Simulation summary

According to optPBE-vdW, MoNiGa (I4mm) has a volume of the conventional unit cell (6 atoms) of 82.00 Å³.
According to CHGNet 0.3.0+D3(BJ) (machine-learned potential), C₆H₁₁NSe₅ (P1, triclinic) has a volume of the conventional unit cell (Z = 1) of 279.2 Å³.
According to PBEsol, strontium calcium fluoride (SrCaF₂) (R3̄m, rhombohedral) has a volume of the conventional unit cell (hexagonal axes) of 270.0 Å³ and a number of formula units Z of 3.
According to PBEsol, AlBP2 (P3m1) has a volume of the conventional unit cell (Z = 3) of 189.2 Å³.
At the LDA level, tungsten (Im3̄m, cubic) shows a volume of the conventional unit cell of 30.75 Å³ and a number of atoms in the cell of 2.
According to r2SCAN+SOC, AgAuSn8 (C222) has a volume of the conventional unit cell (Z = 2) of 511.2 Å³.
According to PBEsol+U, HfZr2TiO8 (P2) has a volume of the conventional unit cell of 162.3 Å³ and a number of atoms in the cell of 12.
At the r2SCAN+D3(BJ) level, AlTeAt (P1̄, triclinic) shows a volume of the conventional unit cell of 226.7 Å³ and a number of atoms in the cell of 6.
According to PBEsol, intermetallic Ag₃In₄ (I4/mmm, tetragonal) has a volume of the conventional unit cell (Z = 2) of 298.7 Å³.
According to r2SCAN, Sc4ZrN5 (I4/mmm) has a volume of the conventional unit cell (Z = 2) of 230.0 Å³.
At the LAK level, cotunnite-type lead bromide (Pnma, orthorhombic) shows a volume of the conventional unit cell of 397.8 Å³, a number of formula units Z of 4 and a volume per atom of 33.15 Å³.
At the PBE level, intermetallic Ru₃Cu (P6̄m2, hexagonal) shows a volume of the conventional unit cell of 54.32 Å³, a number of atoms in the cell of 4 and a volume per atom of 13.58 Å³.
According to HSE06, Al6SbAs5 (Cm) has a volume of the conventional unit cell of 593.8 Å³ and a number of formula units Z of 2.
At the PBEsol level, Ga₄BN₄Sb (R3m, rhombohedral) shows a volume of the conventional unit cell (hexagonal axes, Z = 3) of 390.7 Å³.
At the PBE level, silver copper oxide (AgCuO) (Cmme, orthorhombic) shows a volume of the conventional unit cell of 190.1 Å³, a number of formula units Z of 4 and a volume per atom of 15.84 Å³.
According to r2SCAN+rVV10, barium triflate (C2/c, monoclinic) has a volume of the conventional unit cell of 926.8 Å³ and a number of atoms in the cell of 68.
At the PBEsol level, NaCuAgPS₄ (I4̄, tetragonal) shows a volume of the conventional unit cell (Z = 2) of 318.2 Å³.
According to MACE-MPA-0 (machine-learned potential), NiH (Fm-3m) has a volume of the conventional unit cell of 51.73 Å³ and a number of formula units Z of 4.
According to HISS, yttrium titanium nitride (YTi₂N₃) (P3̄m1, trigonal) has a volume of the conventional unit cell (Z = 1) of 63.95 Å³.
At the HSE06 level, CdInPS (P3m1) shows a volume of the conventional unit cell of 102.5 Å³, a number of formula units Z of 1 and a volume per atom of 25.63 Å³.
At the r2SCAN+rVV10 level, Sn₂SeBr₂ (R3̄m, rhombohedral) shows a volume of the conventional unit cell (hexagonal axes, 15 atoms) of 465.6 Å³.
According to PBE, chromium palladium arsenide (CrPdAs) (P6̄2m, hexagonal) has a volume of the conventional unit cell (9 atoms) of 141.4 Å³.
According to PET-MAD-S 1.6 (machine-learned potential), Ag₂HgSiSe₃Te (Cm, monoclinic) has a volume of the conventional unit cell (16 atoms) of 434.3 Å³ and a volume per atom of 27.14 Å³.
According to vdW-DF-cx, HgZnI4 (P21/m) has a volume of the conventional unit cell (12 atoms) of 453.0 Å³.